Within r2SCAN, orthorhombic U3Sr4BaO14 [Cmce] (remark: has imaginary modes; without LO-TO splitting) is found to have a highest Γ-point phonon frequency of 766 cm⁻¹.